| Formula | Space group | Theory | Sommerfeld constant [mJ/(mol K²)] |
|---|---|---|---|
| Ti₂Cr | I4/mmm, no. 139 | PBEsol+DMFT | 15.375 |